Crystal & Space group & System & Method & Result & experiment \\
\hline
Sc3Zr2S4 & P-3m1 & - & DFT (r2SCAN) & theoretical density 4.43 g/cm^3; decomposition energy ΔEd (compound minus competing phases) 30 meV atom⁻¹; atomization energy per atom 5.72 eV per atom; electronic density of states at the Fermi level N(EF) 0.50 per eV per atom & - \\
perovskite CsCdF3 & - & - & DFT (PBE) & polycrystalline Poisson's ratio ν (Hill average) 0.307; vL (polycrystal) 3.992 km/s; transverse elastic wave velocity in the polycrystal 2.106 km/s; Debye temperature derived from elastic moduli 263.0 K & Poisson's ratio = 0.307 (perovskite (cubic), 298 K, Hill average from single-crystal constants, ultrasonic pulse), longitudinal speed of sound = 4.226 km/s (perovskite (cubic), 298 K, Hill average from single-crystal constants, ultrasonic pulse), Debye temperature = 284.2 K (perovskite (cubic), 298 K, from elastic constants, from room-temperature elastic constants, Hill average) \\
Cu2Al3 & #164 & - & DFT (r2SCAN) & ΔEf -0.19 eV per atom & - \\
LiBiO2 & #9 & - & hybrid DFT (HSE06) & computed Eg 1.57 eV & - \\
AlAs & - & - & GW (G0W0 from PBE) & computed Eg 1.94 eV & band gap = 2.17 eV (indirect, approximate) \\
RbTl4Cl5 & #4 & non-spin-polarized & r2SCAN+rVV10 & theoretical density 5.74 g/cm^3; atomization energy per atom 3.07 eV per atom & - \\
NiIrBe2 & #225 & - & DFT (PBEsol) & resistivity of a square wire of width 8 nm at 300 K 13.5 μΩ cm & - \\
MnMoBr5 & #12 & - & r2SCAN+U+rVV10 & magnetization M 0.00 μ_B/atom & - \\
rhombohedral Sb & - & - & optB88-vdW & computed Eg 0.00 eV & Sb (amorphous): band gap = 0.1 eV \\
delafossite AgTaN2 & - & +0.5% equibiaxial strain in (11-20) & DFT (PBEsol) & hole effective mass (harmonic mean over directions) 0.330 m_0 & - \\
PrFe4B4 & #86 & - & DFT (PBE) & cell volume per atom 10.6 Å^3/atom & - \\
AgRu3 & #139 & - & DFT (PBEsol) & theoretical density 12.16 g/cm^3; average nearest-neighbor distance 2.670 Å; cell parameter a 3.776 Å; unit-cell parameter c 7.876 Å; ⟨dNN⟩ (Ru site, 12-fold coordination) 2.709 Å & - \\